Computed values

DFT (r2SCAN) run on RhCuSn4 (space group I41/amd) finished: states at the Fermi level per eV per atom of its element (Rh 4d) = 0.39, states at the Fermi level per eV per atom of its element (Cu 3d) = 0.10, states at the Fermi level per eV per atom of its element (Sn 5s) = 0.088, states at the Fermi level per eV per atom of its element (Sn 5p) = 0.26
DFT (r2SCAN) run on Ni2AlSi2 (space group P-3m1) finished: formation energy = -0.42 eV/atom
DFT (r2SCAN) run on NpNiSi3 (space group I4mm) finished: permittivity at 633 nm (ε1) = 7.1, permittivity at 633 nm (ε2) = 25
DFT (r2SCAN) run on Pt6Cu5P (space group C2/m) finished: volume = 13.4 Å³/atom